First-principles data

| Formula | Symmetry | Method | Result |
|---|---|---|---|
| F8TaTl | Amm2, No. 38 | HSE | cell volume 279.4 Å³; number of formula units Z 2; volume per atom 13.97 Å³ |
| CuInPd2 | P4/mmm, No. 123 | HSE | cell volume 61.69 Å³; number of atoms in the cell 4 |
| AsBr2Pb4Sb | P2/m, No. 10 | SCAN | cell volume (8 atoms) 254.4 Å³; volume per atom 31.80 Å³ |
| Co3Ta | R-3m, No. 166 | PET-OMAD-S (machine-learned potential) | cell volume (hexagonal axes) 414.9 Å³; number of atoms in the cell 36 |
| α-B | - | DFT-LDA | cell volume (hexagonal axes) 251.4 Å³; number of atoms in the cell 36 |
| Cu2Sc3Zn3 | P-62m, No. 189 | r²SCAN | cell volume (Z = 1) 137.2 Å³ |
| CLu | Pm-3m, No. 221 | r²SCAN | cell volume 110.2 Å³; number of atoms in the cell 6 |
| B2EuSi2 | I4/mcm, No. 140 | PBE+U | cell volume 351.6 Å³; number of atoms in the cell 20; volume per atom 17.58 Å³ |
| C2Ca | I4/mmm, No. 139 | optB88-vdW | cell volume (6 atoms) 94.84 Å³; volume per atom 15.81 Å³ |
| In6Mg2Sn | C2/m, No. 12 | r²SCAN | cell volume 460.8 Å³; number of formula units Z 2 |
| SSe7Ti2Zr2 | Cm, No. 8 | r2SCAN+rVV10 | cell volume 564.5 Å³; number of formula units Z 2; volume per atom 23.52 Å³ |
| SrZn5 | F-43m, No. 216 | DFT-LDA | cell volume (Z = 4) 413.5 Å³; volume per atom 17.23 Å³ |